{"formula": "PdAu3", "sg": "I4/mmm", "xc": "SCAN", "DOS near EF (about ±0.2 eV) [states/eV per atom]": 0.296, "energy difference ΔE with respect to the Pmm2 phase [meV per atom]": -39.05}
{"formula": "orthorhombic ordered Ba₀.₅Sr₀.₅Al₂", "sg": "Imm2, #44", "xc": "TM", "remark": "doubtful: it includes the strain energy of another functional's geometry", "ΔEf [eV per atom]": -0.2}
{"formula": "tetragonal Bi₂PrO₄Cl", "sg": "P4/mmm, #123", "xc": "r²SCAN", "energy separation to the next band at the valence band maximum [eV]": 0.56}
{"formula": "Rb2KScF6", "sg": "I4/m", "case": "holes", "xc": "r²SCAN + spin-orbit coupling", "remark": "The holes are so heavy that they may hop rather than move in bands, which the calculation assumes", "Seebeck coefficient at 900 K and a carrier concentration of 1e+18 cm⁻³ [μV/K]": 946, "Seebeck coefficient at 900 K and a carrier concentration of 1e+19 cm⁻³ [μV/K]": 748, "Seebeck coefficient at 900 K and a carrier concentration of 1e+20 cm⁻³ [μV/K]": 550, "Seebeck coefficient at 900 K and a carrier concentration of 1e+21 cm⁻³ [μV/K]": 352}
{"formula": "alpha-quartz SiO₂", "sg": "P3₂21, #154", "case": "arsenic-for-silicon substitution complexed with a gallium-for-silicon substitution (As(Si)–Ga(Si))", "xc": "HSE", "metastable charge-state transition level (0/−) referenced to the VBM [eV]": 5.61, "metastable charge-state transition level (0/−) under the CBM [eV]": 2.18, "metastable charge-state transition level (−/2−) referenced to the VBM [eV]": 5.39, "metastable charge-state transition level (−/2−) under the CBM [eV]": 2.39}
{"formula": "tetragonal CuPt₅Mn₂", "sg": "I4/mmm, #139", "xc": "r²SCAN", "ΔEf [eV per atom]": -0.5}
{"formula": "monoclinic Zn₂InO₆P", "sg": "C2/c, #15", "case": "electrons as charge carriers", "xc": "r²SCAN + spin-orbit coupling", "Seebeck coefficient at 300 K and a carrier concentration of 1e+18 cm⁻³ [μV/K]": -357, "Seebeck coefficient at 300 K and a carrier concentration of 1e+19 cm⁻³ [μV/K]": -171, "Seebeck coefficient at 300 K and a carrier concentration of 1e+20 cm⁻³ [μV/K]": -49}
{"formula": "monoclinic NpLiNa₂O₄", "sg": "P2/m, #10", "xc": "HSE", "theoretical band gap [eV]": 3.3}